Computed values

AgAuIn2 (No. 225) | LDA | near-Fermi-level density of states (DOS, window half-width ≈ 0.2 eV) 0.388 states/eV per atom
YCu2GeP (I4mm), on the lattice of YRu2GeP | HISS (remark: doubtful) | near-Fermi-level density of states (DOS, window half-width ≈ 0.2 eV) 0.167 states/eV per atom